First-principles data

When monoclinic BaSrMo2O8 [Pm, no. 6] is calculated with DFT (r2SCAN), the lowest optical phonon at the zone centre (negative if imaginary) is 45.68 cm⁻¹.
When orthorhombic In2Ga3P2As3 [Imm2, no. 44] (-2% biaxial strain in the (001) plane) is calculated with hybrid DFT (HSE06), the lowest optical phonon at the zone centre (negative if imaginary) is 51.60 cm⁻¹.
We ran DFT (r2SCAN) on trigonal As2O3 [P31c, no. 159] and found that its lowest optical phonon at the zone centre (negative if imaginary) is 51.07 cm⁻¹.
We ran DFT (PBEsol) on tetragonal Au2Cu2InSn [I4mm, no. 107] and found that its lowest optical phonon at the zone centre (negative if imaginary) is 48.37 cm⁻¹.
When rhombohedral Be3Zn2SeTe4 [R3m, no. 160] (-1.5% uniaxial strain along [11-20]) is calculated with DFT (r2SCAN), the lowest optical phonon at the zone centre (negative if imaginary) is 38.56 cm⁻¹.
We ran PET-OMat-S (machine-learned potential) on monoclinic CsKIn2O2 [Cm, no. 8] and found that its lowest optical phonon at the zone centre (negative if imaginary) is 48.87 cm⁻¹.
When tetragonal Sc2TiGeN [P4/mmm, no. 123] is calculated with PET-OMat-S (machine-learned potential), the lowest optical phonon at the zone centre (negative if imaginary) is 99.73 cm⁻¹.
When wurtzite InP [P63mc] (-2.4% biaxial strain in the (11-20) plane, other dimensions held) is calculated with DFT (PBEsol), the lowest optical phonon at the zone centre (negative if imaginary) is 42.90 cm⁻¹.
When orthorhombic Ga4NP2As [Pmm2, no. 25] is calculated with hybrid DFT (HSE06), the lowest optical phonon at the zone centre (negative if imaginary) is 79.06 cm⁻¹.
We ran MACE-MPA-0 (machine-learned potential) on B20 CoSi [P213] (-1.5% uniaxial strain along [111]) and found that its lowest optical phonon at the zone centre (negative if imaginary) is 180.2 cm⁻¹.
We ran Stillinger-Weber (force field) on rhombohedral Cd3HgSe4 [R3m, no. 160] and found that its lowest optical phonon at the zone centre (negative if imaginary) is 40.78 cm⁻¹.
We ran PET-OMAD-S (machine-learned potential) on trigonal GaAl2BN4 [P3m1, no. 156] and found that its lowest optical phonon at the zone centre (negative if imaginary) is 125.9 cm⁻¹.
When CsGeSb [P3m1] is calculated with DFT (PBEsol), the lowest optical phonon at the zone centre (negative if imaginary) is 61.03 cm⁻¹.
When rhombohedral Cd5STe4 [R3m, no. 160] is calculated with DFT (r2SCAN), the lowest optical phonon at the zone centre (negative if imaginary) is 21.32 cm⁻¹, the mean lattice thermal conductivity at 300 K is 3.765 W/(m K), the lattice thermal conductivity across the c axis at 300 K is 3.836 W/(m K) and the mean lattice thermal conductivity at 300 K with a single isotope of each element is 3.811 W/(m K).
When rhombohedral Zr3S2Se4 [R3, no. 146] is calculated with r²SCAN+D3(BJ), the lowest optical phonon at the zone centre (negative if imaginary) is 65.61 cm⁻¹.
We ran DFT (PBEsol) on monoclinic TaNbAsP3 [Cm, no. 8] and found that its lowest optical phonon at the zone centre (negative if imaginary) is 146.0 cm⁻¹.
We ran DFT (r2SCAN) on cubic LiTiIrSn [F-43m, no. 216] (on the lattice of LiHfIrSn) and found that its lowest optical phonon at the zone centre (negative if imaginary) is 141.2 cm⁻¹, its mean electronic relative permittivity is 18.69, its long-wavelength refractive index (mean over directions) is 4.323 and its birefringence (extraordinary less ordinary index) is 0.000.
When hexagonal Zr3Ti3MgSe2 [P-62m, no. 189] is calculated with SevenNet-0 (machine-learned potential), the lowest optical phonon at the zone centre (negative if imaginary) is 86.86 cm⁻¹.
When In4GaP4Sb [R3m] is calculated with SevenNet-l3i5 (machine-learned potential), the lowest optical phonon at the zone centre (negative if imaginary) is 31.49 cm⁻¹.
When Bi2GeS [I-42d] (on the lattice of Tl2GeS) is calculated with DFT (r2SCAN), the lowest optical phonon at the zone centre (negative if imaginary) is -133.0 cm⁻¹.
We ran hybrid DFT (HSE06) on hexagonal ScAgGa [P-6m2, no. 187] (+1.5% uniaxial strain along [1-100], other dimensions held) and found that its lowest optical phonon at the zone centre (negative if imaginary) is 92.95 cm⁻¹.
When monoclinic Ca2WS5 [C2, no. 5] is calculated with DFT (PBEsol), the lowest optical phonon at the zone centre (negative if imaginary) is 58.15 cm⁻¹.
When tetragonal ZrCd2Sb [I-4m2, no. 119] is calculated with PET-OMAD-S (machine-learned potential), the lowest optical phonon at the zone centre (negative if imaginary) is 79.15 cm⁻¹.
We ran DFT (PBEsol) on rhombohedral Cd3SnS3Se [R3m, no. 160] (on the lattice of Pb3SnS3Se) and found that its lowest optical phonon at the zone centre (negative if imaginary) is -39.02 cm⁻¹.